Calculated properties

r²SCAN run on Ni2AuGa2 [P4/mbm] finished: principal component of the electric field gradient at the nickel site = -0.67 ×10²¹ V/m², EFG asymmetry (Ni) = 0.82, magnitude of the Ni quadrupole coupling constant = 2.63 MHz, highest Ni NQR frequency = 1.46 MHz, principal component of the electric field gradient at the gallium site = -7.02 ×10²¹ V/m², EFG asymmetry (Ga) = 0.91
r2SCAN+rVV10 run on orthorhombic Sr3As4(110)/monoclinic Ga2O3(100) interface, fit 2 finished: work of separation (WoS) = 0.594 J m-2, shortest nearest-neighbour distance across the interface = 2.42 Å, interface dipole barrier = -0.810 eV
r2SCAN+U run on BaAg2MnV2O8 [P-3], (10-10) surface, terminated by AgO (out of AgVO2) over VO (out of AgVO2) and O, from the bulk band edges finished: surface ionization potential = 5.85 eV
a dielectric-dependent hybrid with spin–orbit coupling run on SrTiO3/LaAlO3 heterostructure on a (001) NdGaO3 substrate finished: valence band step from LaAlO3 to SrTiO3 = 0.184 eV, calculated bandgap of SrTiO3 = 3.520 eV, calculated bandgap of LaAlO3 = 5.436 eV; vs expt.: the interface of SrTiO3 with LaAlO3: valence band offset 0.35 eV (SrTiO3's edge is the higher, LaAlO3 film grown by molecular beam epitaxy on SrTiO3, core-level photoemission)
PET-OMat-S (machine-learned potential) run on rhodium antimonide Rh3Sb [I4/mmm] finished: lowest q = 0 optical phonon frequency ν_opt (minus sign if imaginary) = 114.8 1/cm
r2SCAN with spin–orbit coupling run on WMoSe3S [P-6m2] finished: r²SCAN bandgap including SOC = 0.58 eV
MACE-MPA-0 (machine-learned potential) run on AgCu intermetallic [P21/m], +1.5% axial strain along [001] at fixed cross-section finished: energy difference ΔE with respect to the unstrained lattice = 1.493 meV/atom, tension-positive uniaxial stress = 2.049 GPa
r2SCAN+U run on MgFe2SbO6 [P1] finished: net magnetic moment μ = 0.10 μB per atom
TM run on bismuth ruthenium aluminum oxide Bi2RuAlO6 [R-3] finished: net magnetic moment μ = 0.10 μB per atom
r²SCAN run on AlN(10-10)–TiCo2 interface finished: energy per unit interface area = 1.97 J m-2
r²SCAN run on Ba3LaO4 [C2/m], (010) surface, 9.4 Å film finished: average nearest-neighbour interatomic distance = 2.448 Å, vertical distance between the film's topmost and bottommost nuclei = 8.006 Å, minimum distance between any two atoms = 2.268 Å
r²SCAN run on MnRhPtGa intermetallic [I-4m2] finished: unscreened plasma frequency = 3.38 eV, rms Fermi velocity ⟨v_F²⟩^(1/2) = 6.24 ×10⁵ m/s, λ × ρ_0 = 28.7 ×10⁻¹⁶ Ω m², lowest free-carrier plasma energy = 2.86 eV, max. plasma freq. = 4.22 eV, product of bulk resistivity and mean free path (ρ_0λ) along the optimal axis = 20.5 ×10⁻¹⁶ Ω m²
HSE06 run on neodymium yttrium bromide NdYBr5 [P21/m] (remark: 4f moments left out) finished: largest absolute integrated magnetization in any Nd atomic sphere = 0.17 Bohr magnetons, largest absolute integrated magnetization in any Y atomic sphere = 0.17 Bohr magnetons
r2SCAN+U run on zinc nickel oxide Zn2Ni3O8 [C2/m] finished: principal component of the electric field gradient at the zinc site = -2.99 ×10²¹ V/m², EFG asymmetry (Zn) = 0.93, magnitude of the Zn quadrupole coupling constant = 8.83 MHz, highest Zn NQR frequency = 2.36 MHz
HSE06 run on Mg4PdAl3Cr4S16 [P2/m] finished: cell volume per atom = 18.8 Å³/atom
r2SCAN+rVV10 run on SrIn2P2 [P63/mmc] finished: electron effective mass = 0.12 m_0